Simulation summary

Crystal  Space group  Method  Reuss bulk modulus at 300 K by r2SCAN [GPa]
NbGaO4  C2/m  r2SCAN, Reuss's bound at 300 K  182.6